Q: What does LDA (VWN) give for MoReC2S2 (space group P2/m)?
A: The density of states within about 0.2 eV of the Fermi level is 0.372 states/eV per atom.

Task: estimate the the study of a defect (r2SCAN+rVV10, against HSE06's band edges) result for a phosphorus-for-sulfur substitution (P_S) in LiYS2 (space group R-3m).
Answer: defect's formation energy in mid-gap, under the growth that favours it 1.40 eV, peak energy of the emission 1.12 eV and defect's classical barrier to capture 0.52 eV

Q: What does r2SCAN give for CuAl2-type Ta2Ni (space group I4/mcm)?
A: The energy of formation is -0.25 eV per atom.

Task: estimate the PBEsol+D3(BJ) result for In3Ga2Al2As7 (space group R3m).
Answer: theoretical gap between filled and empty levels 0.159 eV

Task: estimate the HSE06 result for K2MgF4 (space group I4/mmm).
Answer: theoretical least direct gap 8.84 eV, density 2.82 g/cm³ and energy above competing phases -3 meV/atom
Experiment gives it a density of 2.88 g/cm³ (pycnometry).

Task: estimate the r2SCAN result for V2Ga3 (space group P4/m).
Answer: density 7.36 g/cm³, energy above competing phases 84 meV/atom, cohesive energy 3.77 eV/atom and states at Fermi level 0.65 per eV per atom

Task: estimate the vdW-DF3-opt2 result for magnesium tellurite (space group R-3).
Answer: theoretical excess of a free layer's least direct gap over its band gap 0.13 eV, depth of a free layer's highest filled level below the vacuum's 5.42 eV, step in the vacuum level across a free layer 0.00 eV, theoretical excess of a free layer's band gap over the crystal's 0.85 eV and net moment of a free layer 0 μB per nm²

Q: What does r2SCAN+rVV10 give for NaSnP (space group R3m)?
A: The volume is 25.3 Å³ per atom.

Q: What does HSE06 give for aluminum tantalate (space group Cmmm)?
A: The theoretical least direct gap is 3.49 eV.

Task: estimate the r2SCAN+D4 result for LiOH·H2O (space group Cm).
Answer: density 1.55 g/cm³ and energy above competing phases 74 meV/atom
In the lab, LiOH(H2O) (C2/m) shows a density of 1.51 g/cm³ (293 K).

Q: What does r2SCAN give for TlNdS2 (space group R-3m)?
A: The density is 6.08 g/cm³ and the energy above competing phases is -13 meV/atom.

Q: What does PET-OMat-S (machine-learned potential) give for 2H-SiC (space group P63mc) (+1.6% biaxial strain in the (0001) plane)?
A: The energy relative to the unstrained cell is 9.430 meV/atom and the mean in-plane stress, positive in tension is 8.706 GPa.

Q: What does r2SCAN+rVV10 give for Bi3AlO6 (space group R3)?
A: The density is 8.95 g/cm³, the energy above competing phases is 157 meV/atom and the cohesive energy is 4.52 eV/atom.

Q: What does r2SCAN give for Li8Hg3S7 (space group C2/m)?
A: The net moment is 0.00 μB per atom.

Task: estimate the r2SCAN result for Rb2AgBi (space group Cmcm).
Answer: density 5.09 g/cm³, energy above competing phases -19 meV/atom and cohesive energy 2.07 eV/atom

Task: estimate the r2SCAN result for ZrTiCuAs (space group P4/nmm).
Answer: density 6.78 g/cm³, energy above competing phases 256 meV/atom, cohesive energy 4.85 eV/atom and states at Fermi level 0.66 per eV per atom